Calculated properties

Crystal & Symmetry & Method & Result \\
\hline
InGa$_{3}$Sb$_{4}$ & P$\bar{4}$3m & PET-OMAD-S (machine-learned potential) & unit cell volume 240.0 Å³; number of formula units Z 1 \\
LuAP & I4/mcm & GGA-PBE & unit cell volume (20 atoms) 198.1 Å³ \\
SiC & P3m1 & GGA-PBEsol & volume of the unit cell 126.7 Å³; number of atoms in the cell 12; volume per atom 10.56 Å³ \\
BaSnN3 & Pm-3m & SCAN & volume of the unit cell 76.91 Å³; number of atoms in the cell 5 \\